{"compound": "tetragonal PbSnSe4", "space_group": "P4122", "method": "r2SCAN", "unit cell volume (24 atoms) [Å³]": 686.4}
{"compound": "Ca2BiScO6", "space_group": "P21/c", "method": "r2SCAN", "unit cell volume [Å³]": 257.0, "number of atoms in the cell": 20}
{"compound": "tetragonal Tm4IrHg3", "space_group": "P4/mmm", "method": "r2SCAN", "unit cell volume (8 atoms) [Å³]": 181.1}
{"compound": "Li2Ga2Te3Se", "space_group": "Fmm2", "method": "PET-OMat-S (machine-learned potential)", "unit cell volume (32 atoms) [Å³]": 914.5}
{"compound": "hexagonal Ga2AlN3", "space_group": "P63mc", "method": "PET-OMAD-S (machine-learned potential)", "unit cell volume (Z = 2) [Å³]": 133.0}
{"compound": "MgPbSn4Se3S3", "space_group": "P2/m", "method": "MACE-MPA-0 (machine-learned potential)", "unit cell volume (Z = 1) [Å³]": 313.4}
{"compound": "Rb2PbCl6", "space_group": "Fm-3m", "method": "HSEsol", "unit cell volume [Å³]": 1068, "number of formula units Z": 4, "volume per atom [Å³]": 29.67}
{"compound": "tetragonal Ti4MoPd", "space_group": "P4/mmm", "method": "EAM (force field)", "unit cell volume (6 atoms) [Å³]": 101.8, "volume per atom [Å³]": 16.96}
{"compound": "cubic VSi", "space_group": "P213", "method": "PET-OMAD-S (machine-learned potential)", "unit cell volume [Å³]": 103.6, "number of formula units Z": 4}
{"compound": "tetragonal Co2Ni5In", "space_group": "I4/mmm", "method": "r2SCAN", "unit cell volume [Å³]": 186.7, "number of atoms in the cell": 16}
{"compound": "FeCoNi2", "space_group": "F-43m", "method": "PBE", "unit cell volume [Å³]": 180.2, "number of formula units Z": 4}
{"compound": "cubic Cu7Al", "space_group": "Fm-3m", "method": "PET-OMat-S (machine-learned potential)", "unit cell volume (32 atoms) [Å³]": 387.6}